cubic ZrO₂(111)/BaSe₃(100)
functional: r²SCAN+rVV10 with HSE06 band edges
valence band step from BaSe₃ to ZrO₂: -2.27 eV
conduction band step from BaSe₃ to ZrO₂: 0.86 eV

Ba₄Ir₃O₁₀ (barium iridium oxide) in Cmce
functional: r²SCAN
real part ε_1 of the complex permittivity for 633 nm light: 3.0
imaginary part of the dielectric function at 633 nm: 0.37

MgSiAs₂(001)/Cu₂ZnSiTe₄(001)
functional: r²SCAN+rVV10 with HSE06 band edges
valence band step from Cu₂ZnSiTe₄ to MgSiAs₂: 0.13 eV
conduction band step from Cu₂ZnSiTe₄ to MgSiAs₂: 1.01 eV

amorphous La₀.₅₅Zr₀.₃₇Y₀.₀₈O₀.₈₆N₀.₅₅
functional: r²SCAN
remark: a learned potential made the glass
ε(0): 26.222

Ca2Ag6In in P-3m1
functional: r²SCAN
silver 4d occupation number per atom: 9.9
DOS-weighted average of E − E_F over occupied Ag 4d states: -5.03 eV
indium 5s occupation number per atom: 1.5
DOS-weighted average of E − E_F over occupied In 5s states: -5.89 eV
indium 5p occupation number per atom: 3.2
DOS-weighted average of E − E_F over occupied In 5p states: -2.35 eV

Er₂MgSe₄ (erbium magnesium selenide) in Fd3̄m
functional: r²SCAN+rVV10
stiffness coefficient c11: 79.5 GPa
stiffness coefficient c12: 51.0 GPa
stiffness coefficient c44: 28.7 GPa

RbGdTeSe in R3m
functional: HSE06
theoretical lowest direct bandgap: 2.21 eV
theoretical band gap in the presence of spin-orbit coupling: 1.87 eV

BaScCo₄P₄ (barium scandium cobalt phosphide) in P4/mmm
functional: r²SCAN
site-averaged Co spin moment (incl. induced contributions): 0.62 Bohr magnetons

P-3m1 Ba5Nb4O15(0001) on P-3m1 TiS2(0001)
functional: r²SCAN+rVV10
work of separation (WoS): 0.387 J/m^2
shortest interfacial contact distance: 3.33 Å
interfacial dipole: -0.831 eV

KErO₂ (potassium erbium oxide) in R3̄m, Mg substituting for Er, under the most favorable growth conditions for the defect
functional: r²SCAN with HSE06 band edges
defect formation energy with E_F halfway between the VBM and CBM: -0.24 eV

Rb3GeSe3 in C2/m
functional: r²SCAN+rVV10
formation energy per atom: -1.17 eV per atom

V2Co3Ni3 in Pmmm
functional: r²SCAN
V/N: 10.9 Å³/atom

CdMgSSe in P-4m2
functional: PBEsol
lowest zone-center optical phonon frequency (negative if imaginary): 42.93 cm-1

SrMgIn6 in P4/mmm
functional: r²SCAN
theoretical bandgap energy: 0.00 eV

Na4LiPa3Se8 in R-3m
functional: r²SCAN+rVV10
mean Bader atomic volume of sodium: 9.5 Å^3
mean Bader atomic volume of lithium: 4.2 Å^3
mean Bader atomic volume of protactinium: 21.5 Å^3
mean Bader atomic volume of selenium: 37.4 Å^3

AuAsTe₄ in C2/m
functional: PBEsol
formation energy per atom: -0.03 eV per atom

Ba3ScTe5 in P63/mcm
functional: HSE06
theoretical bandgap energy: 0.00 eV

K₂PdBr₄ (potassium palladium bromide) in P4/mmm
functional: r²SCAN+rVV10
V_zz at the K nucleus: 0.33 ×10²¹ V/m²
EFG asymmetry parameter η at the K site: 0.68
K quadrupolar coupling constant C_Q (absolute value): 0.483 MHz
highest K NQR frequency: 0.259 MHz
V_zz at the Br nucleus: 36.3 ×10²¹ V/m²
EFG asymmetry parameter η at the Br site: 0.10

YPd₄Au₃O₁₂ (yttrium palladium gold oxide) in Im3̄
functional: HSE06
theoretical band gap in the presence of spin-orbit coupling: 0.00 eV

CdBeTe₂ (cadmium beryllium telluride) in I4̄2d, Te vacancy
functional: r²SCAN+rVV10 with HSE06 band edges
remark: further charges may be stable
(0/+2) transition level above the valence band: 0.64 eV
(0/+2) transition level below the conduction band: 2.10 eV
(−2/0) transition level above the valence band: 2.02 eV
(−2/0) transition level below the conduction band: 0.71 eV

Ni₂B (nickel boride) in I4/mcm, (101) surface plane, Ni-terminated, with B beneath
functional: r²SCAN
WF: 4.89 eV

cubic K₂TeCl₆
functional: r²SCAN+rVV10 shifted to the HSE06 gap
long-wavelength index of refraction: 2.00
ε_inf: 4.01
589 nm refractive index: 2.11
Abbe coefficient: 11
direct absorption onset at α = 1 μm⁻¹: 3.42 eV
theoretical offset of the absorption onset above the band gap: 0.31 eV

AgSeO3 in C2/m
functional: r²SCAN+rVV10
distance to the convex hull: 56 meV/atom
cohesion energy: 3.45 eV per atom
density ρ: 5.02 g/cm^3

V₆NiAs (vanadium nickel arsenide) in Pm3̄
functional: r²SCAN
V/N: 12.9 Å³/atom